Computed values

K2PdF4 (potassium tetrafluoropalladate(II)) (space group C2/m)
functional: r2SCAN
centre of the most intense infrared absorption band: 500 1/cm
maximum IR mode intensity: 337 km/mol
total infrared absorption intensity: 1031 km/mol
ωLO,max: 565 1/cm

PbGe(PO4)2 (space group C2/c)
functional: r2SCAN
centre of the most intense infrared absorption band: 956 1/cm
maximum IR mode intensity: 2262 km/mol
total infrared absorption intensity: 9897 km/mol
ωLO,max: 1220 1/cm

Co2GeF8 (space group P-1)
functional: r2SCAN+U and HSE06
centre of the most intense infrared absorption band: 586 1/cm
maximum IR mode intensity: 451 km/mol
total infrared absorption intensity: 2780 km/mol
ωLO,max: 690 1/cm

Sr3YRhO6 (space group R-3c)
functional: r2SCAN
centre of the most intense infrared absorption band: 400 1/cm
maximum IR mode intensity: 1577 km/mol
total infrared absorption intensity: 6640 km/mol
ωLO,max: 600 1/cm

BaS2 (space group C2/c)
functional: r2SCAN+rVV10 and r2SCAN
centre of the most intense infrared absorption band: 165 1/cm
maximum IR mode intensity: 143 km/mol
total infrared absorption intensity: 469 km/mol
ωLO,max: 223 1/cm

SrMgB2O5 (space group P2_1/c)
functional: r2SCAN
centre of the most intense infrared absorption band: 1151 1/cm
maximum IR mode intensity: 1352 km/mol
total infrared absorption intensity: 6541 km/mol
ωLO,max: 1484 1/cm

Sc4N2Se3 (space group C2/m)
functional: r2SCAN
centre of the most intense infrared absorption band: 637 1/cm
maximum IR mode intensity: 4669 km/mol
total infrared absorption intensity: 11314 km/mol
ωLO,max: 778 1/cm

KTbS2 (space group R-3m)
functional: r2SCAN+rVV10 and r2SCAN
centre of the most intense infrared absorption band: 184 1/cm
maximum IR mode intensity: 1118 km/mol
total infrared absorption intensity: 1421 km/mol
ωLO,max: 302 1/cm

SnS2 (space group Fd-3m)
functional: r2SCAN
centre of the most intense infrared absorption band: 233 1/cm
maximum IR mode intensity: 783 km/mol
total infrared absorption intensity: 1095 km/mol
ωLO,max: 336 1/cm

CaY2Ge4O12 (space group Cmme)
functional: r2SCAN
centre of the most intense infrared absorption band: 777 1/cm
maximum IR mode intensity: 2357 km/mol
total infrared absorption intensity: 13164 km/mol
ωLO,max: 890 1/cm

Na5Sm4Si4O16F (space group I-4)
functional: r2SCAN
centre of the most intense infrared absorption band: 929 1/cm
maximum IR mode intensity: 4075 km/mol
total infrared absorption intensity: 17851 km/mol
ωLO,max: 1034 1/cm

Zn2TeSe (space group Cm)
functional: r2SCAN+rVV10 and r2SCAN
centre of the most intense infrared absorption band: 195 1/cm
maximum IR mode intensity: 140 km/mol
total infrared absorption intensity: 635 km/mol
ωLO,max: 236 1/cm

BaNd2O4 (space group Pnma)
functional: r2SCAN
centre of the most intense infrared absorption band: 218 1/cm
maximum IR mode intensity: 1985 km/mol
total infrared absorption intensity: 6081 km/mol
ωLO,max: 569 1/cm

Ca4NF5 (space group Immm)
functional: r2SCAN
centre of the most intense infrared absorption band: 386 1/cm
maximum IR mode intensity: 845 km/mol
total infrared absorption intensity: 4166 km/mol
ωLO,max: 558 1/cm

BaSr2Sb2 (space group P-3m1)
functional: r2SCAN+rVV10 and r2SCAN
centre of the most intense infrared absorption band: 134 1/cm
maximum IR mode intensity: 422 km/mol
total infrared absorption intensity: 823 km/mol
ωLO,max: 162 1/cm

WMo3Se8 (space group P-6m2)
functional: r2SCAN+rVV10 and r2SCAN
centre of the most intense infrared absorption band: 287 1/cm
maximum IR mode intensity: 256 km/mol
total infrared absorption intensity: 316 km/mol
ωLO,max: 355 1/cm